According to r²SCAN, Sc3Zr3FeSb2 (P-62m) has an unscreened Drude plasma energy of 1.89 eV, a smallest principal value of unscreened ħω_p of 1.33 eV, a lowest-energy plasmon of 16.10 eV, a solar-weighted absorptance of an optically thick sample of 47 %, a visible light transmission (VLT) through a 10 nm film of 27 % and a width of the energy range where the principal components of Re ε differ in sign of 0.00 eV.
At the r²SCAN level, Sc11Rh4Al9 (Cmmm) shows an unscreened Drude plasma energy of 2.63 eV, a smallest principal value of unscreened ħω_p of 1.40 eV, a lowest-energy plasmon of 13.72 eV, a −ε′/ε″ (633 nm) of 0.08, a solar-weighted absorptance of an optically thick sample of 42 % and a visible light transmission (VLT) through a 10 nm film of 24 %.
According to r²SCAN, Cu3As (I-43d) has an unscreened Drude plasma energy of 2.19 eV, a lowest-energy plasmon of 17.38 eV, a −ε′/ε″ (633 nm) of 0.12, a solar-weighted absorptance of an optically thick sample of 43 %, a visible light transmission (VLT) through a 10 nm film of 26 % and an interband ε2 averaged over 800–2500 nm of 42.
According to r²SCAN, Ni2CuB (C2/m) has an unscreened Drude plasma energy of 4.72 eV, a smallest principal value of unscreened ħω_p of 3.79 eV, a lowest-energy plasmon of 13.95 eV, a −ε′/ε″ (633 nm) of 0.60, a solar-weighted absorptance of an optically thick sample of 36 % and a visible light transmission (VLT) through a 10 nm film of 29 %.
According to r²SCAN, Hf6PdSn2 (P-62m) has an unscreened Drude plasma energy of 4.08 eV, a smallest principal value of unscreened ħω_p of 1.94 eV, a lowest-energy plasmon of 15.89 eV, a −ε′/ε″ (633 nm) of 0.05, a solar-weighted absorptance of an optically thick sample of 44 % and a visible light transmission (VLT) through a 10 nm film of 24 %.
At the r²SCAN level, SrTaO3 (Imma) shows an unscreened Drude plasma energy of 4.95 eV, a lowest-energy plasmon of 2.18 eV, an above-plasmon transparency window width of 0.04 eV, a −ε′/ε″ (633 nm) of 3.6, a solar-weighted absorptance of an optically thick sample of 36 % and a visible light transmission (VLT) through a 10 nm film of 88 %.
According to r²SCAN, LaCuAl3 (I4mm) has an unscreened Drude plasma energy of 4.32 eV, a smallest principal value of unscreened ħω_p of 3.80 eV, a lowest-energy plasmon of 13.43 eV, a −ε′/ε″ (633 nm) of 0.06, a solar-weighted absorptance of an optically thick sample of 40 % and a visible light transmission (VLT) through a 10 nm film of 19 %.
According to r²SCAN, parkerite (Ni3Bi2S2) has an unscreened Drude plasma energy of 3.77 eV, a smallest principal value of unscreened ħω_p of 3.14 eV, a lowest-energy plasmon of 19.34 eV, a −ε′/ε″ (633 nm) of 0.04, a solar-weighted absorptance of an optically thick sample of 45 % and a visible light transmission (VLT) through a 10 nm film of 26 %.
According to r2SCAN+U, La3NiAl2O9 (P-3m1) has an unscreened Drude plasma energy of 1.12 eV, a smallest principal value of unscreened ħω_p of 0.42 eV, a lowest-energy plasmon of 0.84 eV, an above-plasmon transparency window width of 0.17 eV, a solar-weighted absorptance of an optically thick sample of 82 % and a visible light transmission (VLT) through a 10 nm film of 90 %.
According to r2SCAN+rVV10, HfTa2Se6 (C2/m) has an unscreened Drude plasma energy of 3.22 eV, a smallest principal value of unscreened ħω_p of 1.11 eV, a lowest-energy plasmon of 20.40 eV, a −ε′/ε″ (633 nm) of 0.04, a solar-weighted absorptance of an optically thick sample of 59 % and a visible light transmission (VLT) through a 10 nm film of 54 %.
According to r²SCAN, VCr3 (Immm) has an unscreened Drude plasma energy of 4.65 eV, a smallest principal value of unscreened ħω_p of 3.96 eV, a lowest-energy plasmon of 10.10 eV, a solar-weighted absorptance of an optically thick sample of 46 %, a visible light transmission (VLT) through a 10 nm film of 12 % and a width of the energy range where the principal components of Re ε differ in sign of 0.00 eV.
At the r2SCAN+rVV10 level, AuNb2Te4 (C2/m) shows an unscreened Drude plasma energy of 2.84 eV, a smallest principal value of unscreened ħω_p of 2.41 eV, a lowest-energy plasmon of 17.92 eV, a solar-weighted absorptance of an optically thick sample of 54 %, a visible light transmission (VLT) through a 10 nm film of 28 % and a width of the energy range where the principal components of Re ε differ in sign of 0.00 eV.
At the r²SCAN level, rock-salt yttrium monoselenide (Fm-3m) shows an unscreened Drude plasma energy of 6.46 eV, a lowest-energy plasmon of 2.79 eV, an above-plasmon transparency window width of 0.00 eV, a −ε′/ε″ (633 nm) of 2.8, a solar-weighted absorptance of an optically thick sample of 28 % and a visible light transmission (VLT) through a 10 nm film of 79 %.
At the r²SCAN level, TaRhPtCu (I-4m2) shows an unscreened Drude plasma energy of 5.33 eV, a smallest principal value of unscreened ħω_p of 4.49 eV, a lowest-energy plasmon of 14.56 eV, a solar-weighted absorptance of an optically thick sample of 45 %, a visible light transmission (VLT) through a 10 nm film of 18 % and a width of the energy range where the principal components of Re ε differ in sign of 0.10 eV.
According to r²SCAN, NiRuP (P4/nmm) has an unscreened Drude plasma energy of 4.31 eV, a smallest principal value of unscreened ħω_p of 4.14 eV, a lowest-energy plasmon of 22.28 eV, a −ε′/ε″ (633 nm) of 0.10, a solar-weighted absorptance of an optically thick sample of 42 % and a visible light transmission (VLT) through a 10 nm film of 26 %.
According to r²SCAN, Sc3ZrC2Te2 (P3m1) has an unscreened Drude plasma energy of 3.01 eV, a smallest principal value of unscreened ħω_p of 1.04 eV, a lowest-energy plasmon of 0.92 eV, an above-plasmon transparency window width of 0.00 eV, a solar-weighted absorptance of an optically thick sample of 59 % and a visible light transmission (VLT) through a 10 nm film of 36 %.
According to r²SCAN, Th6RuSn2 (P-62m) has an unscreened Drude plasma energy of 2.69 eV, a smallest principal value of unscreened ħω_p of 2.13 eV, a lowest-energy plasmon of 13.88 eV, a −ε′/ε″ (633 nm) of 0.55, a solar-weighted absorptance of an optically thick sample of 33 % and a visible light transmission (VLT) through a 10 nm film of 21 %.
At the r²SCAN level, Ca2Pt2Zn15 (R-3m) shows an unscreened Drude plasma energy of 4.14 eV, a smallest principal value of unscreened ħω_p of 3.77 eV, a lowest-energy plasmon of 11.92 eV, a −ε′/ε″ (633 nm) of 1.0, a solar-weighted absorptance of an optically thick sample of 26 % and a visible light transmission (VLT) through a 10 nm film of 25 %.
According to r²SCAN, Sr2Ag3AuZn4 (P-4m2) has an unscreened Drude plasma energy of 5.43 eV, a smallest principal value of unscreened ħω_p of 4.35 eV, a lowest-energy plasmon of 4.33 eV, an above-plasmon transparency window width of 0.00 eV, a −ε′/ε″ (633 nm) of 1.2 and a solar-weighted absorptance of an optically thick sample of 23 %.
According to r²SCAN, Zr6Ru7Ga16 (Fm-3m) has an unscreened Drude plasma energy of 2.35 eV, a lowest-energy plasmon of 17.91 eV, a −ε′/ε″ (633 nm) of 0.22, a solar-weighted absorptance of an optically thick sample of 40 %, a visible light transmission (VLT) through a 10 nm film of 29 % and an interband ε2 averaged over 800–2500 nm of 56.
According to r²SCAN, NiZn7 (Fm-3m) has an unscreened Drude plasma energy of 7.90 eV, a lowest-energy plasmon of 12.78 eV, a −ε′/ε″ (633 nm) of 0.77, a solar-weighted absorptance of an optically thick sample of 27 %, a visible light transmission (VLT) through a 10 nm film of 20 % and an interband ε2 averaged over 800–2500 nm of 29.
According to r²SCAN, Tb4CoCd (F-43m) has an unscreened Drude plasma energy of 1.80 eV, a lowest-energy plasmon of 12.22 eV, a solar-weighted absorptance of an optically thick sample of 40 %, a visible light transmission (VLT) through a 10 nm film of 21 % and an interband ε2 averaged over 800–2500 nm of 44.
According to r²SCAN, Mg5ZnIn8 (I-4) has an unscreened Drude plasma energy of 5.45 eV, a smallest principal value of unscreened ħω_p of 4.30 eV, a lowest-energy plasmon of 11.30 eV, a −ε′/ε″ (633 nm) of 1.4, a solar-weighted absorptance of an optically thick sample of 16 % and a visible light transmission (VLT) through a 10 nm film of 14 %.
At the r²SCAN level, AgZn3Ga (Cmcm) shows an unscreened Drude plasma energy of 7.14 eV, a smallest principal value of unscreened ħω_p of 6.39 eV, a lowest-energy plasmon of 11.87 eV, a −ε′/ε″ (633 nm) of 0.45, a solar-weighted absorptance of an optically thick sample of 24 % and a visible light transmission (VLT) through a 10 nm film of 10 %.